First-principles data

At the r2SCAN level, ordered Hf0.5Ti0.5Si2 [Amm2, No. 38] shows a C11 of 315 GPa, a C12 of 95.0 GPa, a C13 of 68.2 GPa, a C22 of 271 GPa, a C23 of 74.4 GPa and a C33 of 189 GPa.
At the HSE06 level, KCdFe2Br8 [C2/m, No. 12] shows a maximum magnitude of the atomic-sphere moment μ(Fe) of 3.95 μB and a maximum magnitude of the atomic-sphere moment μ(Br) of 0.17 μB.
According to PBEsol, Y2WMoSi2C [Cm, No. 8] (+2% uniaxial deformation along [001]) has a near-Fermi-level density of states (DOS, window half-width ≈ 0.2 eV) of 0.267 states/eV per atom, a strain energy per atom of 3.286 meV per atom and a σ (uniaxial, tension positive) of 3.081 GPa.
According to r2SCAN+rVV10, Ga2SbSe4 [P4/nnc, No. 126] has an effective mass of electrons of 0.60 m₀.
According to r2SCAN with spin–orbit coupling, GeSeS [Pmm2, No. 25] (remark: The undoped crystal's own electrons and holes change the coefficient by 10 μV/K or more up to 10¹⁸ per cm³ at 300 K, up to 10¹⁹ at 600 K and up to 10²⁰ at 900 K, and the second set's often at heavier doping and lower temperature too. Those values, of which some even have their sign reversed, hang on the gap, and on giving electrons and holes the same relaxation time. r2SCAN usually makes a gap too narrow. HSE06 gives these bands a gap of 0.92 eV) has a ratio of c-axis electrical conductivity to relaxation time at room temperature without doping of 0.0043 ×10¹⁸ per Ω m s, a ratio of c-axis electrical conductivity to relaxation time at 600 K without doping of 0.23 ×10¹⁸ per Ω m s and a ratio of c-axis electrical conductivity to relaxation time at 900 K without doping of 1.1 ×10¹⁸ per Ω m s.
At the r2SCAN level, Cu3AsS [P2_1/m, No. 11] shows a reflectivity at 450 nm of 14 %, a reflectivity at 550 nm of 49 %, a reflectivity at 633 nm of 64 % and a reflectivity at 650 nm of 66 %.
At the r2SCAN level, ZrRuSi2 [R-3m, No. 166] shows a near-Fermi-level density of states (DOS, window half-width ≈ 0.2 eV) of 0.390 states/eV per atom, a mean Fermi speed of 4.675 10⁵ m/s, a polarization-averaged intraband plasma energy of 4.292 eV, an in-plane Drude plasma frequency of 4.502 eV, an intraband plasma frequency ωp (E ∥ c) of 3.837 eV and a ⟨ρλ⟩ (orientational average) of 15.36 10⁻¹⁶ Ω m².
According to r2SCAN+rVV10 with HSE06 band edges, the Cd_Zn defect in ordered Cd0.5Zn0.5Te [Cm, No. 8] (Wyckoff position 2a at (0.75, 0, 0.42), chemical potentials most favourable to the defect) has a defect formation energy E^f for a mid-gap Fermi level of -0.04 eV.
According to r2SCAN, Cs2Ti5O11 [C2/m, No. 12] has a shear modulus of 24 GPa and a Young modulus of 62 GPa.
At the r2SCAN level, Ar_i diffusion in orthorhombic Si2N2O [Cmc2_1, No. 36] (neutral) shows an energy barrier for migration along [0 0 1] of 0.81 eV.
According to r2SCAN, Li2PtSi3 [P6_3/mmc, No. 194] has a volume-normalized absorption cross section of a small nanosphere in water (400–700 nm) of 9.2 μm²/μm³ and a volume-normalized absorption cross section of a small nanosphere in water (700–1350 nm) of 1.6 μm²/μm³.
At the r2SCAN+U level, RbCdMoF6 [Imma] shows an energy above hull (E_hull) of 44 meV per atom and a ρ of 4.03 g cm⁻³.
According to r2SCAN, SrRh4As2 [P4_2/mnm, No. 136] has a bulk modulus of 162 GPa.
At the HSE06 with spin–orbit coupling level, mobile electrons in Ba2BiNbO6 [R-3, No. 148] shows a Seebeck coefficient α for a doping density of 1e+18/cm³ at 600 K of -606 uV/K, a Seebeck coefficient α for a doping density of 1e+19/cm³ at 600 K of -409 uV/K, a Seebeck coefficient α for a doping density of 1e+20/cm³ at 600 K of -221 uV/K and a Seebeck coefficient α for a doping density of 1e+21/cm³ at 600 K of -86 uV/K.
At the HSE06 level, PdNi2Sn [P4/mmm] (remark: doubtful: the average over energy may be far from the value at the Fermi level itself, and can even change the other way) shows a near-Fermi-level density of states (DOS, window half-width ≈ 0.2 eV) of 0.343 states/eV per atom.
According to r2SCAN+rVV10 shifted to the HSE06 gap, AlAsO3 [R-3, No. 148] has a lowest photon energy with direct absorption coefficient α_dir ≥ 1 μm⁻¹ of 5.70 eV, a calculated blueshift of the absorption onset from the bandgap of 0.59 eV, a lowest photon energy with direct absorption coefficient α_dir ≥ 10 μm⁻¹ of 5.73 eV, an α at 589 nm (direct transitions only) of 0.00 per μm and an ideal solar cell efficiency for a 0.5 μm thick absorber with direct absorption only of 0.0 %.
According to r2SCAN, Zn4PdO5 [P2/m, No. 10] has a ρ of 6.26 g cm⁻³, an energy above the convex hull of competing phases of 67 meV per atom and a crystal binding energy relative to isolated atoms of 3.78 eV/atom.
According to rVV10, Lu2PbBr2 [R-3m, No. 166] (at the lattice parameters of Lu2PbCl2) has a softest optical mode frequency at q = 0 (negative if unstable) of 72.30 cm⁻¹.
According to r2SCAN, TiNbMn [Imma, No. 74] has a ħω_p of 3.58 eV, a root-mean-square Fermi velocity of 3.67 ×10⁵ m/s, a resistivity–mean free path product (ρλ) of 15.4 ×10⁻¹⁶ Ω m², a plasma frequency along the direction where it is lowest of 3.02 eV, a maximum plasma frequency of 4.41 eV and a figure of merit ρλ along the optimal transport axis of 10.7 ×10⁻¹⁶ Ω m².
According to r2SCAN+rVV10, SrSb2F12 [C2] has an energy above hull (E_hull) of 33 meV per atom, a crystal binding energy relative to isolated atoms of 4.09 eV/atom, a ρ of 4.16 g cm⁻³ and a ΔHf (incl. SOC) of -2.872 eV/atom.
According to r2SCAN, Sr3Zn2Ga [P4/mmm, No. 123] has a volume-normalized absorption cross section of a small nanosphere in water (400–700 nm) of 34 μm²/μm³ and a volume-normalized absorption cross section of a small nanosphere in water (700–1350 nm) of 6.7 μm²/μm³.
According to r2SCAN, NbCr2P [Cmcm, No. 63] has a Bader volume averaged over Nb sites of 15.1 Å3, a Bader volume averaged over Cr sites of 11.9 Å3 and a Bader volume averaged over P sites of 16.6 Å3.
At the r2SCAN+rVV10 with HSE06 band edges level, O vacancy in α-PbO [P4/nmm] (in the growth that favours it most) (remark: further charges may be stable) shows a formation energy at the VBM for charge state +2 of -1.52 eV, a formation energy at the VBM for charge state +1 of -0.13 eV and a formation energy at the VBM for charge state 0 of 1.18 eV.
At the r2SCAN level, a (110)-oriented LiTmCu4 surface [F-43m, No. 216] (remark: on (110), with the saddle 0.82 eV below the gas) shows a dissociative adsorption barrier of gas-phase H2O (r2SCAN) of 0.00 eV.